Calculated properties

trigonal HfTiBiP (space group P-3m1) by r²SCAN => mean Bader basin volume (Hf) 14.7 Å³, mean Bader basin volume (Ti) 11.0 Å³, mean Bader basin volume (Bi) 31.4 Å³, mean Bader basin volume (P) 23.1 Å³
rhombohedral Ag6HgF8 (space group R-3) by r²SCAN => mean Bader basin volume (Ag) 18.2 Å³, mean Bader basin volume (Hg) 16.6 Å³, mean Bader basin volume (F) 11.8 Å³
Mg2Zr3PdPt2Al (space group Amm2) by r²SCAN => mean Bader basin volume (Mg) 6.0 Å³, mean Bader basin volume (Zr) 15.4 Å³, mean Bader basin volume (Pd) 33.8 Å³, mean Bader basin volume (Pt) 32.4 Å³, mean Bader basin volume (Al) 9.9 Å³
monoclinic CsVOCl4 (space group C2) by r2SCAN+rVV10 => mean Bader basin volume (Cs) 35.1 Å³, mean Bader basin volume (V) 8.2 Å³, mean Bader basin volume (O) 18.4 Å³, mean Bader basin volume (Cl) 30.2 Å³
NaTl2In3Br6 (space group C2/m) by r2SCAN+rVV10 => mean Bader basin volume (Na) 9.8 Å³, mean Bader basin volume (Tl) 32.2 Å³, mean Bader basin volume (In) 31.4 Å³, mean Bader basin volume (Br) 38.7 Å³
orthorhombic (NH4)(N3) (space group Pmna) by r2SCAN+rVV10 => mean Bader basin volume (N) 14.8 Å³, mean Bader basin volume (H) 2.6 Å³
tetragonal CuMgRhF6 (space group P4_2nm) by r²SCAN => mean Bader basin volume (Cu) 10.5 Å³, mean Bader basin volume (Mg) 4.7 Å³, mean Bader basin volume (Rh) 12.8 Å³, mean Bader basin volume (F) 13.1 Å³